First-principles data

BaYSi4N7 (space group P63mc) | r²SCAN shifted to the HSE06 gap | real part of the refractive index at 589 nm with the electric field perpendicular to c: 2.19 | refractive index nc at 589 nm: 2.20
Na3Tl3VCl8 (space group R-3m) | r²SCAN+U+rVV10 shifted to the HSE06 gap | real part of the refractive index at 589 nm with the electric field perpendicular to c: 1.85 | refractive index nc at 589 nm: 1.93